Simulation summary

chalcopyrite GaCuSe2 (space group I-42d)
functional: GGA-PBEsol
volume of the conventional unit cell: 347.4 Å³
number of formula units Z: 4
volume per atom: 21.71 Å³

tetragonal Ga3CuLa (space group P4/nmm)
functional: r²SCAN
unit cell volume (10 atoms): 192.7 Å³